Simulation summary

compound, symmetry, theory, remark, result
Bi₄GeS₇, "Cm, #8", HSE06 + spin-orbit coupling, -, intrinsic carrier concentration n_i at room temperature 3.2e+14 cm⁻³; intrinsic carrier concentration n_i at T = 600 K 2.4e+17 cm⁻³; intrinsic carrier concentration n_i at T = 900 K 3e+18 cm⁻³
Cu2ZnSnSe3S, P1, r2SCAN + spin-orbit coupling, "The undoped crystal's own electrons and holes change the coefficient by 10 μV/K or more up to 10¹⁸ per cm³ at 300 K, up to 10¹⁹ at 600 K and up to 10²⁰ at 900 K, and the second set's often at heavier doping and lower temperature too. Those values, of which some even have their sign reversed, hang on the gap, and on giving electrons and holes the same relaxation time. r2SCAN usually makes a gap too narrow. HSE06 gives these bands a gap of 0.86 eV", intrinsic carrier concentration n_i at room temperature 9.8e+16 cm⁻³; intrinsic carrier concentration n_i at T = 600 K 2e+18 cm⁻³; intrinsic carrier concentration n_i at T = 900 K 9.7e+18 cm⁻³
HoAgTe₂, "P4̄2₁m, #113", r2SCAN + spin-orbit coupling, "The undoped crystal's own electrons and holes change the coefficient by 10 μV/K or more up to 10¹⁸ per cm³ at 900 K, and the second set's often at heavier doping and lower temperature too. Those values hang on the gap, and on giving electrons and holes the same relaxation time. r2SCAN usually makes a gap too narrow. In the DFT code and without spin-orbit coupling, HSE06 gives these bands a gap of 1.42 eV", intrinsic carrier concentration n_i at T = 600 K 2.4e+15 cm⁻³; intrinsic carrier concentration n_i at T = 900 K 1.5e+17 cm⁻³
SrCu₂F₈, "I422, #97", r2SCAN + spin-orbit coupling, "The holes are so heavy that they may hop rather than move in bands, which the calculation assumes", intrinsic carrier concentration n_i at T = 900 K 4e+16 cm⁻³